When Cu2ZnHfSe4 [I-4, No. 82] is calculated with PBE0-1/3, the unit cell volume (Z = 2) is 372.8 Å³ and the volume per atom is 23.30 Å³.
When HeSr3Al2O6 [I4/mmm, No. 139] is calculated with DFT-r2SCAN, the volume of the conventional unit cell is 287.5 Å³ and the number of atoms in the cell is 24.
When CaMg2AsP [P3m1, No. 156] is calculated with DFT-r2SCAN, the cell volume V is 112.0 Å³, the number of atoms in the cell is 5 and the volume per atom is 22.40 Å³.
We ran DFT-r2SCAN on MnAs2 [Pa-3, No. 205] and found that its conventional cell volume (Z = 4) is 223.1 Å³.
We ran mBEEF on YAl2In3Te6 [C2/m, No. 12] and found that its volume of the conventional unit cell (24 atoms) is 738.8 Å³ and its volume per atom is 30.78 Å³.
When MgCu4Tl [F-43m] is calculated with PET-OMat-S (machine-learned potential), the cell volume (24 atoms) is 361.8 Å³ and the volume per atom is 15.08 Å³.
When Cd2SeS [P-4m2, No. 115] is calculated with Stillinger-Weber (force field), the volume of the conventional unit cell is 104.9 Å³ and the number of formula units Z is 1.
When Pt5Ag [Cmmm, No. 65] is calculated with BLYP, the unit cell volume (Z = 2) is 203.9 Å³.
When KYS2 [P-3m1, No. 164] is calculated with DFT-PBEsol, the unit-cell volume (Z = 1) is 101.7 Å³ and the volume per atom is 25.42 Å³.
We ran DFT-r2SCAN on Pd3Cu3Au2 [Pmmm] and found that its cell volume V is 114.9 Å³, its number of formula units Z is 1 and its volume per atom is 14.36 Å³.
We ran PET-OMat-S (machine-learned potential) on In2AlGaN3Sb [Pm] and found that its unit-cell volume is 139.1 Å³, its number of atoms in the cell is 8 and its volume per atom is 17.38 Å³.
We ran SevenNet-l3i5+D3(BJ) (machine-learned potential) on InGaZnO4 [R3m] and found that its unit cell volume (hexagonal axes) is 250.8 Å³ and its number of formula units Z is 3.
When CuSi2P3 [Cmc21] is calculated with HSEsol, the unit cell volume is 422.6 Å³ and the number of atoms in the cell is 24.
When Sc3SiTe2 [P-3m1, No. 164] is calculated with DFT-r2SCAN, the conventional cell volume (6 atoms) is 144.1 Å³.
We ran PET-OMAD-S (machine-learned potential) on GeSi2N4 [P2_1/m, No. 11] and found that its unit-cell volume is 155.2 Å³ and its number of atoms in the cell is 14.
When B2 YbMg is calculated with DFT-r2SCAN, the conventional cell volume is 57.36 Å³ and the number of atoms in the cell is 2.
We ran DFT-r2SCAN on KB3S5 [P1, No. 1] and found that its unit cell volume is 187.8 Å³ and its number of atoms in the cell is 9.
When GaAl3Sb4 [Pmm2, No. 25] is calculated with DFT-HSE06, the conventional cell volume is 234.0 Å³, the number of formula units Z is 1 and the volume per atom is 29.25 Å³.
We ran DFT-HSE06 on CuIr3In8 [Pm-3m] and found that its cell volume V is 255.7 Å³, its number of formula units Z is 1 and its volume per atom is 21.31 Å³.
When NbPt3 [P6_3/mmc, No. 194] is calculated with DFT-r2SCAN, the unit cell volume is 125.2 Å³, the number of atoms in the cell is 8 and the volume per atom is 15.65 Å³.
When Ti3Cu2 [I4/mmm, No. 139] is calculated with DFT-PBEsol, the cell volume is 143.7 Å³ and the number of atoms in the cell is 10.
We ran BLYP on spinel cadmium orthosilicate and found that its unit cell volume (56 atoms) is 709.2 Å³ and its volume per atom is 12.66 Å³.
We ran DFT-r2SCAN on LaTi2Fe9 [R-3m] and found that its volume of the conventional unit cell (hexagonal axes, 36 atoms) is 516.2 Å³.
When GeSb2Te4 [R3m] is calculated with rev-vdW-DF2, the unit cell volume (hexagonal axes) is 654.5 Å³ and the number of atoms in the cell is 21.
When Ca6VO8 [Fm-3m, No. 225] is calculated with DFT-r2SCAN, the conventional cell volume is 828.6 Å³ and the number of formula units Z is 4.
We ran DFT-r2SCAN on CaPt2B [P6_222, No. 180] and found that its conventional cell volume is 194.9 Å³ and its number of atoms in the cell is 12.
When CeFeGe3 [I4mm, No. 107] is calculated with DFT (LDA), the unit-cell volume (Z = 2) is 171.7 Å³ and the volume per atom is 17.17 Å³.
When CrMnRuSb [F-43m, No. 216] is calculated with DFT-PBEsol (remark: doubtful), the unit-cell volume (Z = 4) is 226.6 Å³.
When HgAlSBr [P3m1] is calculated with SOGGA, the conventional cell volume (Z = 1) is 104.8 Å³.
When uranium diarsenide [P4/nmm, No. 129] is calculated with revPBE+D3, the volume of the unit cell is 119.4 Å³ and the number of atoms in the cell is 6.
When AuCuIn2O2Se2 [P-4m2] is calculated with DFT-PBEsol, the volume of the conventional unit cell (Z = 1) is 134.2 Å³ and the volume per atom is 16.77 Å³.
When cubic perovskite barium zirconate is calculated with r²SCAN+rVV10, the conventional cell volume is 73.75 Å³ and the number of atoms in the cell is 5.